DFT results

Ba5 Er8 O21 Zn4 in No. 87 | r2SCAN meta-GGA | C11: 244 GPa | C12: 82.5 GPa | C13: 70.8 GPa | C33: 304 GPa | C44: 45.4 GPa | C66: 64.8 GPa
amorphous Hf0.53Al0.47O1.77 | r2SCAN+rVV10 (remark: a learned potential made the glass; this method failed its lab check; its conductivities tend to be low) | Allen-Feldman thermal conductivity at 100 K: 0.377 W/(m K) | Allen-Feldman thermal conductivity at 150 K: 0.554 W/(m K) | Allen-Feldman thermal conductivity at 200 K: 0.697 W/(m K) | Allen-Feldman thermal conductivity at 250 K: 0.806 W/(m K) | Allen-Feldman thermal conductivity at 400 K: 0.991 W/(m K) | Allen-Feldman thermal conductivity at 500 K: 1.05 W/(m K)